First-principles data

monoclinic AgCuTiTe₃ in C2/m, no. 12 / HSE06+SOC / undoped conductivity over relaxation time (300 K): 0.00062 ×10¹⁸ per Ω m s / undoped conductivity over relaxation time (600 K): 0.12 ×10¹⁸ per Ω m s / undoped conductivity over relaxation time (900 K): 0.81 ×10¹⁸ per Ω m s
orthorhombic Ge₃Te₂Se in Pmmn, no. 59 / HSE06+SOC / undoped conductivity over relaxation time (c, 300 K): 0.00018 ×10¹⁸ per Ω m s / undoped conductivity over relaxation time (c, 600 K): 0.056 ×10¹⁸ per Ω m s / undoped conductivity over relaxation time (c, 900 K): 0.63 ×10¹⁸ per Ω m s
HPC-Bi₂O₃ / r2SCAN+SOC / undoped conductivity over relaxation time (900 K): 0.00012 ×10¹⁸ per Ω m s
monoclinic KAu(SO₄)₂ in C2/c, no. 15 / r2SCAN+SOC (remark: The holes are so heavy that they may hop rather than move in bands, which the calculation assumes) / undoped conductivity over relaxation time (900 K): 4.7e-05 ×10¹⁸ per Ω m s
stephanite (Ag₅SbS₄) / r2SCAN+SOC (remark: The undoped crystal's own electrons and holes change the coefficient by 10 μV/K or more up to 10¹⁸ per cm³ at 900 K, and the second set's often at heavier doping and lower temperature too. Those values hang on the gap, and on giving electrons and holes the same relaxation time. r2SCAN usually makes a gap too narrow. HSE06 gives these bands a gap of 1.54 eV) / undoped conductivity over relaxation time (a, 600 K): 0.00052 ×10¹⁸ per Ω m s / undoped conductivity over relaxation time (a, 900 K): 0.022 ×10¹⁸ per Ω m s / undoped conductivity over relaxation time (b, 600 K): 0.00025 ×10¹⁸ per Ω m s / undoped conductivity over relaxation time (b, 900 K): 0.012 ×10¹⁸ per Ω m s / undoped conductivity over relaxation time (c, 600 K): 0.00044 ×10¹⁸ per Ω m s / undoped conductivity over relaxation time (c, 900 K): 0.019 ×10¹⁸ per Ω m s
rhombohedral Nb₂Ru₃Sn₂ in R3m, no. 160 / HSE06+SOC / undoped conductivity over relaxation time (a, 600 K): 0.010 ×10¹⁸ per Ω m s / undoped conductivity over relaxation time (a, 900 K): 0.18 ×10¹⁸ per Ω m s / undoped conductivity over relaxation time (c, 600 K): 0.011 ×10¹⁸ per Ω m s / undoped conductivity over relaxation time (c, 900 K): 0.19 ×10¹⁸ per Ω m s
monoclinic AgTiO(AsO₄) in C2/c, no. 15 / r2SCAN+SOC (remark: The holes are so heavy that they may hop rather than move in bands, which the calculation assumes) / undoped conductivity over relaxation time (best conducting, 900 K): 0.00045 ×10¹⁸ per Ω m s / undoped conductivity over relaxation time (second, 900 K): 0.00013 ×10¹⁸ per Ω m s / undoped conductivity over relaxation time (third, 900 K): 0.00010 ×10¹⁸ per Ω m s
monoclinic Cu₂TiS₃ in C2/m, no. 12 / r2SCAN+SOC (remark: The undoped crystal's own electrons and holes change the coefficient by 10 μV/K or more up to 10¹⁹ per cm³ at 600 K and up to 10²⁰ at 900 K, and the second set's often at heavier doping and lower temperature too. Those values hang on the gap, and on giving electrons and holes the same relaxation time. r2SCAN usually makes a gap too narrow) / undoped conductivity over relaxation time (300 K): 0.0017 ×10¹⁸ per Ω m s / undoped conductivity over relaxation time (600 K): 0.22 ×10¹⁸ per Ω m s / undoped conductivity over relaxation time (900 K): 1.3 ×10¹⁸ per Ω m s
BaAg2SiSe2S2 in C2 / r2SCAN+SOC / undoped conductivity over relaxation time (best conducting, 600 K): 0.00011 ×10¹⁸ per Ω m s / undoped conductivity over relaxation time (best conducting, 900 K): 0.0061 ×10¹⁸ per Ω m s / undoped conductivity over relaxation time (second, 600 K): 8e-05 ×10¹⁸ per Ω m s / undoped conductivity over relaxation time (second, 900 K): 0.0046 ×10¹⁸ per Ω m s / undoped conductivity over relaxation time (third, 600 K): 5.1e-05 ×10¹⁸ per Ω m s / undoped conductivity over relaxation time (third, 900 K): 0.0030 ×10¹⁸ per Ω m s
tetragonal BeZnSi₂As₄ in I4̄, no. 82 / r2SCAN+SOC / undoped conductivity over relaxation time (a, 900 K): 0.0032 ×10¹⁸ per Ω m s / undoped conductivity over relaxation time (c, 900 K): 0.0033 ×10¹⁸ per Ω m s
orthorhombic PtSnTe in Pca2₁, no. 29 / HSE06+SOC / undoped conductivity over relaxation time (a, 300 K): 0.084 ×10¹⁸ per Ω m s / undoped conductivity over relaxation time (a, 600 K): 1.3 ×10¹⁸ per Ω m s / undoped conductivity over relaxation time (a, 900 K): 4.2 ×10¹⁸ per Ω m s / undoped conductivity over relaxation time (b, 300 K): 0.078 ×10¹⁸ per Ω m s / undoped conductivity over relaxation time (b, 600 K): 1.2 ×10¹⁸ per Ω m s / undoped conductivity over relaxation time (b, 900 K): 3.9 ×10¹⁸ per Ω m s
trigonal Nb₃TeI₇ in P3m1, no. 156 / r2SCAN+SOC (remark: The undoped crystal's own electrons and holes change the coefficient by 10 μV/K or more up to 10¹⁹ per cm³ at 600 K and up to 10²⁰ at 900 K, and the second set's often at heavier doping and lower temperature too. Those values, of which some even have their sign reversed, hang on the gap, and on giving electrons and holes the same relaxation time. r2SCAN usually makes a gap too narrow. HSE06 gives these bands a gap of 1.08 eV) / undoped conductivity over relaxation time (300 K): 3.1e-05 ×10¹⁸ per Ω m s / undoped conductivity over relaxation time (600 K): 0.024 ×10¹⁸ per Ω m s / undoped conductivity over relaxation time (900 K): 0.25 ×10¹⁸ per Ω m s
rhombohedral CoAuS₂ in R3̄m, no. 166 / HSE06+SOC / undoped conductivity over relaxation time (600 K): 7.8e-05 ×10¹⁸ per Ω m s / undoped conductivity over relaxation time (900 K): 0.0073 ×10¹⁸ per Ω m s
triclinic Ge₇Si₉ in P1, no. 1 / HSE06+SOC / undoped conductivity over relaxation time (600 K): 0.00056 ×10¹⁸ per Ω m s / undoped conductivity over relaxation time (900 K): 0.027 ×10¹⁸ per Ω m s
hexagonal TmCuPb in P6₃mc, no. 186 / r2SCAN+SOC (remark: The undoped crystal's own electrons and holes change the coefficient by 10 μV/K or more up to 10²⁰ per cm³ at 300 K, up to 10²¹ at 600 K and up to 10²¹ at 900 K, and the second set's often at heavier doping and lower temperature too. Those values, of which some even have their sign reversed, hang on the overlap, and on giving electrons and holes the same relaxation time. r2SCAN can close a real gap. In the DFT code and without spin-orbit coupling, HSE06 gives these bands no gap) / undoped conductivity over relaxation time (300 K): 85 ×10¹⁸ per Ω m s / undoped conductivity over relaxation time (600 K): 85 ×10¹⁸ per Ω m s / undoped conductivity over relaxation time (900 K): 85 ×10¹⁸ per Ω m s
4H-SnS₂ in P6₃mc, no. 186 / r2SCAN+SOC / undoped conductivity over relaxation time (900 K): 0.0013 ×10¹⁸ per Ω m s
K4ZnAs2 in R-3m / HSE06+SOC / undoped conductivity over relaxation time (900 K): 0.0026 ×10¹⁸ per Ω m s
Cu2MgGeTe4 in I-42m / r2SCAN+SOC (remark: The undoped crystal's own electrons and holes change the coefficient by 10 μV/K or more up to 10¹⁸ per cm³ at 300 K, up to 10¹⁹ at 600 K and up to 10²⁰ at 900 K, and the second set's often at heavier doping and lower temperature too. Those values hang on the gap, and on giving electrons and holes the same relaxation time. r2SCAN usually makes a gap too narrow. HSE06 gives these bands a gap of 0.71 eV) / undoped conductivity over relaxation time (300 K): 0.019 ×10¹⁸ per Ω m s / undoped conductivity over relaxation time (600 K): 0.49 ×10¹⁸ per Ω m s / undoped conductivity over relaxation time (900 K): 1.8 ×10¹⁸ per Ω m s
β-ZnP2 in P21/c / HSE06+SOC / undoped conductivity over relaxation time (900 K): 0.0013 ×10¹⁸ per Ω m s
monoclinic CuGaSeS in Cc, no. 9 / r2SCAN+SOC (remark: The undoped crystal's own electrons and holes change the coefficient by 10 μV/K or more up to 10¹⁸ per cm³ at 900 K, and the second set's often at heavier doping and lower temperature too. Those values hang on the gap, and on giving electrons and holes the same relaxation time. r2SCAN usually makes a gap too narrow. HSE06 gives these bands a gap of 1.72 eV) / undoped conductivity over relaxation time (600 K): 0.00061 ×10¹⁸ per Ω m s / undoped conductivity over relaxation time (900 K): 0.023 ×10¹⁸ per Ω m s
orthorhombic CdZnO₂ in Pna2₁, no. 33 / r2SCAN+SOC (remark: The undoped crystal's own electrons and holes change the coefficient by 10 μV/K or more up to 10¹⁹ per cm³ at 600 K and up to 10²⁰ at 900 K, and the second set's often at heavier doping and lower temperature too. Those values, of which some even have their sign reversed, hang on the gap, and on giving electrons and holes the same relaxation time. r2SCAN usually makes a gap too narrow. HSE06 gives these bands a gap of 1.59 eV) / undoped conductivity over relaxation time (300 K): 0.00024 ×10¹⁸ per Ω m s / undoped conductivity over relaxation time (600 K): 0.067 ×10¹⁸ per Ω m s / undoped conductivity over relaxation time (900 K): 0.52 ×10¹⁸ per Ω m s
trigonal GeAs₄Se₇ in P3̄m1, no. 164 / r2SCAN+SOC (remark: The undoped crystal's own electrons and holes change the coefficient by 10 μV/K or more up to 10¹⁹ per cm³ at 600 K and up to 10²⁰ at 900 K, and the second set's often at heavier doping and lower temperature too. Those values, of which some even have their sign reversed, hang on the gap, and on giving electrons and holes the same relaxation time. r2SCAN usually makes a gap too narrow. HSE06 gives these bands a gap of 0.66 eV) / undoped conductivity over relaxation time (a, 300 K): 0.00052 ×10¹⁸ per Ω m s / undoped conductivity over relaxation time (a, 600 K): 0.11 ×10¹⁸ per Ω m s / undoped conductivity over relaxation time (a, 900 K): 0.81 ×10¹⁸ per Ω m s
monoclinic GeAs / HSE06+SOC / undoped conductivity over relaxation time (600 K): 0.00071 ×10¹⁸ per Ω m s / undoped conductivity over relaxation time (900 K): 0.031 ×10¹⁸ per Ω m s
CuAu-ordered CuInS₂ in P4̄m2, no. 115 / r2SCAN+SOC (remark: The undoped crystal's own electrons and holes change the coefficient by 10 μV/K or more up to 10¹⁹ per cm³ at 600 K and up to 10²⁰ at 900 K, and the second set's often at heavier doping and lower temperature too. Those values, of which some even have their sign reversed, hang on the gap, and on giving electrons and holes the same relaxation time. r2SCAN usually makes a gap too narrow. HSE06 gives these bands a gap of 1.12 eV) / undoped conductivity over relaxation time (300 K): 0.0051 ×10¹⁸ per Ω m s / undoped conductivity over relaxation time (600 K): 0.26 ×10¹⁸ per Ω m s / undoped conductivity over relaxation time (900 K): 1.1 ×10¹⁸ per Ω m s
MgZnSn2As4 in I-4 / r2SCAN+SOC (remark: The undoped crystal's own electrons and holes change the coefficient by 10 μV/K or more up to 10¹⁹ per cm³ at 900 K, and the second set's often at heavier doping and lower temperature too. Those values hang on the gap, and on giving electrons and holes the same relaxation time. r2SCAN usually makes a gap too narrow. HSE06 gives these bands a gap of 0.93 eV) / undoped conductivity over relaxation time (300 K): 1.6e-05 ×10¹⁸ per Ω m s / undoped conductivity over relaxation time (600 K): 0.012 ×10¹⁸ per Ω m s / undoped conductivity over relaxation time (900 K): 0.14 ×10¹⁸ per Ω m s
Sr3Mg2Cu2Sb4 in P-3m1 / HSE06+SOC / undoped conductivity over relaxation time (300 K): 1.9e-05 ×10¹⁸ per Ω m s / undoped conductivity over relaxation time (600 K): 0.018 ×10¹⁸ per Ω m s / undoped conductivity over relaxation time (900 K): 0.22 ×10¹⁸ per Ω m s
monoclinic LaAsP₄ in P2₁/m, no. 11 / r2SCAN+SOC (remark: The undoped crystal's own electrons and holes change the coefficient by 10 μV/K or more up to 10¹⁸ per cm³ at 300 K, up to 10¹⁹ at 600 K and up to 10²⁰ at 900 K, and the second set's often at heavier doping and lower temperature too. Those values, of which some even have their sign reversed, hang on the gap, and on giving electrons and holes the same relaxation time. r2SCAN usually makes a gap too narrow. HSE06 gives these bands a gap of 0.63 eV) / undoped conductivity over relaxation time (third, 600 K): 0.26 ×10¹⁸ per Ω m s / undoped conductivity over relaxation time (third, 900 K): 1.2 ×10¹⁸ per Ω m s
hexagonal CaGa₂ in P6₃/mmc, no. 194 / r2SCAN+SOC (remark: The undoped crystal's own electrons and holes change the coefficient by 10 μV/K or more up to 10²⁰ per cm³ at 300 K, up to 10²⁰ at 600 K and up to 10²¹ at 900 K, and the second set's often at heavier doping and lower temperature too. Those values, of which some even have their sign reversed, hang on the overlap, and on giving electrons and holes the same relaxation time. r2SCAN can close a real gap. HSE06 gives these bands no gap) / undoped conductivity over relaxation time (a, 300 K): 91 ×10¹⁸ per Ω m s / undoped conductivity over relaxation time (a, 600 K): 94 ×10¹⁸ per Ω m s / undoped conductivity over relaxation time (a, 900 K): 99 ×10¹⁸ per Ω m s / undoped conductivity over relaxation time (c, 300 K): 43 ×10¹⁸ per Ω m s / undoped conductivity over relaxation time (c, 600 K): 45 ×10¹⁸ per Ω m s / undoped conductivity over relaxation time (c, 900 K): 49 ×10¹⁸ per Ω m s
tetragonal CaCu₂P₂ in I4/mmm, no. 139 / r2SCAN+SOC (remark: The undoped crystal's own electrons and holes change the coefficient by 10 μV/K or more up to 10²¹ per cm³ at 300 K, up to 10²¹ at 600 K and up to 10²¹ at 900 K, and the second set's often at heavier doping and lower temperature too. Those values, of which some even have their sign reversed, hang on the overlap, and on giving electrons and holes the same relaxation time. r2SCAN can close a real gap) / undoped conductivity over relaxation time (a, 300 K): 160 ×10¹⁸ per Ω m s / undoped conductivity over relaxation time (a, 600 K): 160 ×10¹⁸ per Ω m s / undoped conductivity over relaxation time (a, 900 K): 170 ×10¹⁸ per Ω m s / undoped conductivity over relaxation time (c, 300 K): 170 ×10¹⁸ per Ω m s / undoped conductivity over relaxation time (c, 600 K): 190 ×10¹⁸ per Ω m s / undoped conductivity over relaxation time (c, 900 K): 210 ×10¹⁸ per Ω m s
Sr4Sn4O11 in Pm / HSE06+SOC / undoped conductivity over relaxation time (600 K): 0.0093 ×10¹⁸ per Ω m s / undoped conductivity over relaxation time (900 K): 0.13 ×10¹⁸ per Ω m s
SrCa4Te5 in I4/mmm / r2SCAN+SOC / undoped conductivity over relaxation time (a, 900 K): 0.00025 ×10¹⁸ per Ω m s / undoped conductivity over relaxation time (c, 900 K): 0.00021 ×10¹⁸ per Ω m s
Ba2ZnBiP in P21/m / HSE06+SOC / undoped conductivity over relaxation time (600 K): 0.015 ×10¹⁸ per Ω m s / undoped conductivity over relaxation time (900 K): 0.21 ×10¹⁸ per Ω m s